{"formula": "BaSrBiInS5", "sg": "Cmc21", "xc": "SG4", "CBM effective mass [m_e]": 0.28}
{"formula": "Li2NbS4Tl", "sg": "I-42m", "xc": "r2SCAN", "CBM effective mass [m_e]": 1.70}
{"formula": "AgBr6PtRb", "sg": "P312", "xc": "r2SCAN+rVV10", "CBM effective mass [m_e]": 4.50}
{"formula": "ClPrTe", "sg": "P4/nmm", "xc": "r2SCAN+rVV10", "CBM effective mass [m_e]": 0.38}
{"formula": "DyILi2O6", "sg": "R-3", "xc": "r2SCAN", "CBM effective mass [m_e]": 0.98}
{"formula": "Cl4InK3", "sg": "Cmmm", "xc": "r2SCAN+rVV10", "CBM effective mass [m_e]": 0.74}
{"formula": "Tl2YPuO6", "sg": "Fm-3m", "xc": "r2SCAN", "CBM effective mass [m_e]": 17.00}
{"formula": "C16H4Br4N4", "sg": "P-1", "xc": "r2SCAN+D3(BJ)", "remark": "doubtful", "CBM effective mass [m_e]": 2.80}